Calculated properties

Task: estimate the DFT-r2SCAN result for Ga3Pd7 (C2/m).
Answer: number of 4d electrons per palladium atom in filled states 9.3, mean energy of the filled palladium 4d states measured from the Fermi level -3.02 eV, number of 4s electrons per gallium atom in filled states 1.2, mean energy of the filled gallium 4s states measured from the Fermi level -6.99 eV, number of 4p electrons per gallium atom in filled states 2.0 and mean energy of the filled gallium 4p states measured from the Fermi level -3.99 eV

Q: What does DFT-r2SCAN give for AlCaPd (P-62m)?
A: The number of 4d electrons per palladium atom in filled states is 9.5, the mean energy of the filled palladium 4d states measured from the Fermi level is -3.43 eV, the number of 3p electrons per aluminum atom in filled states is 2.5 and the mean energy of the filled aluminum 3p states measured from the Fermi level is -2.59 eV.

Q: What does DFT-r2SCAN give for GeIr2Mg (P4/mmm)?
A: The number of 5d electrons per iridium atom in filled states is 8.3, the mean energy of the filled iridium 5d states measured from the Fermi level is -3.29 eV, the number of 4s electrons per germanium atom in filled states is 1.4, the mean energy of the filled germanium 4s states measured from the Fermi level is -10.47 eV, the number of 4p electrons per germanium atom in filled states is 3.0 and the mean energy of the filled germanium 4p states measured from the Fermi level is -5.34 eV.

Q: What does DFT-r2SCAN give for TiTaNbRh (F-43m)?
A: The number of 4d electrons per rhodium atom in filled states is 8.2 and the mean energy of the filled rhodium 4d states measured from the Fermi level is -3.30 eV.

Q: What does DFT-r2SCAN give for Al3Pt2Rh (P4/mmm)?
A: The number of 4d electrons per rhodium atom in filled states is 8.5, the mean energy of the filled rhodium 4d states measured from the Fermi level is -3.52 eV, the number of 5d electrons per platinum atom in filled states is 9.1, the mean energy of the filled platinum 5d states measured from the Fermi level is -4.55 eV, the number of 3p electrons per aluminum atom in filled states is 2.2 and the mean energy of the filled aluminum 3p states measured from the Fermi level is -5.20 eV.

Q: What does DFT-r2SCAN give for Li2Cu3SbO8 (R-3)?
A: The number of 3d electrons per copper atom in filled states is 9.0, the centroid of the occupied Cu 3d PDOS (E_VBM = 0) is -3.03 eV, the number of 5s electrons per antimony atom in filled states is 0.7, the centroid of the occupied Sb 5s PDOS (E_VBM = 0) is -8.04 eV, the number of 5p electrons per antimony atom in filled states is 1.1 and the centroid of the occupied Sb 5p PDOS (E_VBM = 0) is -4.84 eV.

Task: estimate the r²SCAN+rVV10 result for C2H7N4O5PZn (P21/c).
Answer: number of 2p electrons per oxygen atom in filled states 5.1, centroid of the occupied O 2p PDOS (E_VBM = 0) -2.74 eV, number of 2p electrons per nitrogen atom in filled states 4.1, centroid of the occupied N 2p PDOS (E_VBM = 0) -5.22 eV, number of 1s electrons per hydrogen atom in filled states 0.5 and centroid of the occupied H 1s PDOS (E_VBM = 0) -7.56 eV

Q: What does r²SCAN+rVV10 give for AsCa3Sb (Cmce)?
A: The number of 5s electrons per antimony atom in filled states is 1.8, the centroid of the occupied Sb 5s PDOS (E_VBM = 0) is -8.24 eV, the number of 5p electrons per antimony atom in filled states is 4.9, the centroid of the occupied Sb 5p PDOS (E_VBM = 0) is -1.33 eV, the number of 4s electrons per arsenic atom in filled states is 1.8 and the centroid of the occupied As 4s PDOS (E_VBM = 0) is -9.78 eV.

Q: What does DFT-r2SCAN give for In7Pt4Y3 (C2/m)?
A: The number of 4d electrons per yttrium atom in filled states is 1.9, the mean energy of the filled yttrium 4d states measured from the Fermi level is -2.45 eV, the number of 5d electrons per platinum atom in filled states is 9.0, the mean energy of the filled platinum 5d states measured from the Fermi level is -3.42 eV, the number of 5s electrons per indium atom in filled states is 1.1 and the mean energy of the filled indium 5s states measured from the Fermi level is -6.13 eV.

Q: What does r²SCAN+U give for KIn2PuBr6 (R3)?
A: The number of 3p electrons per potassium atom in filled states is 6.0, the centroid of the occupied K 3p PDOS (E_VBM = 0) is -12.99 eV, the number of 5s electrons per indium atom in filled states is 1.9, the centroid of the occupied In 5s PDOS (E_VBM = 0) is -2.26 eV, the number of 5p electrons per indium atom in filled states is 0.7 and the number of 6d electrons per plutonium atom in filled states is 1.8.

Task: estimate the r²SCAN+rVV10 result for Bi2Mg4RbSb (P4/mmm).
Answer: number of 5s electrons per antimony atom in filled states 1.8, centroid of the occupied Sb 5s PDOS (E_VBM = 0) -9.56 eV, number of 5p electrons per antimony atom in filled states 5.0 and centroid of the occupied Sb 5p PDOS (E_VBM = 0) -2.77 eV

Task: estimate the DFT-r2SCAN result for Co2MnPt8 (C2/m).
Answer: number of 3d electrons per manganese atom in filled states 5.5, mean energy of the filled manganese 3d states measured from the Fermi level -2.88 eV, number of 3d electrons per cobalt atom in filled states 7.6, mean energy of the filled cobalt 3d states measured from the Fermi level -2.80 eV, number of 5d electrons per platinum atom in filled states 9.0 and mean energy of the filled platinum 5d states measured from the Fermi level -3.50 eV

Task: estimate the DFT-r2SCAN result for Zr3PdPt2ZnAl2 (Amm2).
Answer: number of 3d electrons per zinc atom in filled states 9.9, mean energy of the filled zinc 3d states measured from the Fermi level -7.28 eV, number of 3p electrons per aluminum atom in filled states 2.4 and mean energy of the filled aluminum 3p states measured from the Fermi level -3.03 eV

Q: What does DFT-r2SCAN give for InLa2Sn (Amm2)?
A: The number of 5d electrons per lanthanum atom in filled states is 2.1, the mean energy of the filled lanthanum 5d states measured from the Fermi level is -1.51 eV, the number of 4f electrons per lanthanum atom in filled states is 0.1, the mean energy of the filled lanthanum 4f states measured from the Fermi level is -1.20 eV, the number of 5s electrons per indium atom in filled states is 1.2 and the mean energy of the filled indium 5s states measured from the Fermi level is -5.34 eV.

Task: estimate the r²SCAN+rVV10 result for KTcH2Br8 (P-1).
Answer: number of 3p electrons per potassium atom in filled states 6.0, centroid of the occupied K 3p PDOS (E_VBM = 0) -12.24 eV, number of 4d electrons per technetium atom in filled states 5.3, centroid of the occupied Tc 4d PDOS (E_VBM = 0) -2.80 eV, number of 1s electrons per hydrogen atom in filled states 0.6 and centroid of the occupied H 1s PDOS (E_VBM = 0) -5.17 eV

Task: estimate the r²SCAN+U+rVV10 result for C22H34CoN2O20Zn (P-1).
Answer: number of 3d electrons per cobalt atom in filled states 7.2, centroid of the occupied Co 3d PDOS (E_VBM = 0) -2.02 eV, number of 2p electrons per carbon atom in filled states 2.6, centroid of the occupied C 2p PDOS (E_VBM = 0) -5.13 eV, number of 2p electrons per oxygen atom in filled states 4.9 and centroid of the occupied O 2p PDOS (E_VBM = 0) -3.57 eV

Q: What does r²SCAN+rVV10 give for Cs2HfLiSb2 (Ibam)?
A: The number of 5p electrons per antimony atom in filled states is 4.3 and the centroid of the occupied Sb 5p PDOS (E_VBM = 0) is -2.25 eV.

Task: estimate the r²SCAN+rVV10 result for MoSe4Te2W2 (P-6m2).
Answer: number of 5p electrons per tellurium atom in filled states 4.0, centroid of the occupied Te 5p PDOS (E_VBM = 0) -3.20 eV, number of 4p electrons per selenium atom in filled states 4.3 and centroid of the occupied Se 4p PDOS (E_VBM = 0) -3.92 eV

Q: What does r²SCAN+rVV10 give for Ag2STe3Y2 (Cm)?
A: The number of 4d electrons per silver atom in filled states is 9.9, the centroid of the occupied Ag 4d PDOS (E_VBM = 0) is -4.32 eV, the number of 4d electrons per yttrium atom in filled states is 1.9, the number of 5s electrons per tellurium atom in filled states is 1.7, the centroid of the occupied Te 5s PDOS (E_VBM = 0) is -11.29 eV and the number of 5p electrons per tellurium atom in filled states is 4.7.

Task: estimate the DFT-r2SCAN result for CoGe2MnSc (I-4m2).
Answer: number of 4s electrons per germanium atom in filled states 1.4, mean energy of the filled germanium 4s states measured from the Fermi level -9.58 eV, number of 4p electrons per germanium atom in filled states 3.3 and mean energy of the filled germanium 4p states measured from the Fermi level -3.65 eV

Task: estimate the DFT-r2SCAN result for Tl4Si5O12 (C2/c).
Answer: number of 2p electrons per oxygen atom in filled states 5.1 and centroid of the occupied O 2p PDOS (E_VBM = 0) -3.60 eV

Task: estimate the DFT-r2SCAN result for Na3OsN3 (Cmcm).
Answer: number of 5d electrons per osmium atom in filled states 5.4, centroid of the occupied Os 5d PDOS (E_VBM = 0) -3.56 eV, number of 2p electrons per nitrogen atom in filled states 4.1 and centroid of the occupied N 2p PDOS (E_VBM = 0) -1.98 eV

Q: What does DFT-r2SCAN give for AgIn3La2Pd2Y (Amm2)?
A: The number of 4d electrons per palladium atom in filled states is 9.2, the mean energy of the filled palladium 4d states measured from the Fermi level is -3.21 eV, the number of 4d electrons per silver atom in filled states is 9.7, the mean energy of the filled silver 4d states measured from the Fermi level is -5.44 eV, the number of 5s electrons per indium atom in filled states is 1.2 and the mean energy of the filled indium 5s states measured from the Fermi level is -5.56 eV.

Q: What does DFT-r2SCAN give for CuMg2Ni2 (P4/mbm)?
A: The number of 3d electrons per nickel atom in filled states is 9.1, the mean energy of the filled nickel 3d states measured from the Fermi level is -1.84 eV, the number of 3d electrons per copper atom in filled states is 9.8 and the mean energy of the filled copper 3d states measured from the Fermi level is -3.02 eV.

Q: What does DFT-r2SCAN give for Cu6Pd12Sb (R-3)?
A: The number of 5p electrons per antimony atom in filled states is 3.1 and the mean energy of the filled antimony 5p states measured from the Fermi level is -4.95 eV.

Task: estimate the r²SCAN+rVV10 result for C10H10Cu3N4O12 (P21/c).
Answer: number of 3d electrons per copper atom in filled states 9.2, centroid of the occupied Cu 3d PDOS (E_VBM = 0) -1.95 eV, number of 2p electrons per carbon atom in filled states 2.4, centroid of the occupied C 2p PDOS (E_VBM = 0) -5.62 eV, number of 2p electrons per oxygen atom in filled states 4.8 and centroid of the occupied O 2p PDOS (E_VBM = 0) -4.15 eV

Task: estimate the r²SCAN+rVV10 result for Sr2GaSbTe5 (Cmc21).
Answer: number of 4s electrons per gallium atom in filled states 1.2, centroid of the occupied Ga 4s PDOS (E_VBM = 0) -7.00 eV, number of 4p electrons per gallium atom in filled states 1.9, number of 5s electrons per antimony atom in filled states 1.9, centroid of the occupied Sb 5s PDOS (E_VBM = 0) -8.62 eV and number of 5p electrons per antimony atom in filled states 2.6

Q: What does DFT-r2SCAN give for AlGa5La12 (Immm)?
A: The number of 4p electrons per gallium atom in filled states is 2.1, the mean energy of the filled gallium 4p states measured from the Fermi level is -1.25 eV, the number of 3p electrons per aluminum atom in filled states is 2.3 and the mean energy of the filled aluminum 3p states measured from the Fermi level is -1.08 eV.

Q: What does DFT-r2SCAN give for CeCuNTe (P4/nmm)?
A: The number of 2p electrons per nitrogen atom in filled states is 3.7, the centroid of the occupied N 2p PDOS (E_VBM = 0) is -2.84 eV, the number of 5s electrons per tellurium atom in filled states is 1.7, the centroid of the occupied Te 5s PDOS (E_VBM = 0) is -11.93 eV, the number of 5p electrons per tellurium atom in filled states is 4.6 and the centroid of the occupied Te 5p PDOS (E_VBM = 0) is -3.48 eV.

Q: What does r²SCAN+rVV10 give for AlCrIn2Te6 (C2/c)?
A: The number of 5s electrons per tellurium atom in filled states is 1.7, the centroid of the occupied Te 5s PDOS (E_VBM = 0) is -11.29 eV, the number of 5p electrons per tellurium atom in filled states is 4.4 and the centroid of the occupied Te 5p PDOS (E_VBM = 0) is -2.72 eV.

Q: What does DFT-r2SCAN give for Al2F7Fr (P2/m)?
A: The number of 3p electrons per aluminum atom in filled states is 0.5, the centroid of the occupied Al 3p PDOS (E_VBM = 0) is -3.80 eV, the number of 2p electrons per fluorine atom in filled states is 5.7 and the centroid of the occupied F 2p PDOS (E_VBM = 0) is -2.21 eV.

Q: What does DFT-r2SCAN give for O6PdSr2Ti (P21/c)?
A: The number of 4d electrons per palladium atom in filled states is 7.8, the centroid of the occupied Pd 4d PDOS (E_VBM = 0) is -4.06 eV, the number of 3d electrons per titanium atom in filled states is 2.0, the centroid of the occupied Ti 3d PDOS (E_VBM = 0) is -3.46 eV, the number of 2p electrons per oxygen atom in filled states is 5.0 and the centroid of the occupied O 2p PDOS (E_VBM = 0) is -2.45 eV.